{"compound": "HfSnTc", "space_group": "I4/mmm", "method": "DFT-r2SCAN", "CIE 1976 lightness": 75, "a* coordinate in CIELAB color space": 0.00, "CIELAB b* (+ yellow, − blue)": 1, "CIELAB chroma C*": 1}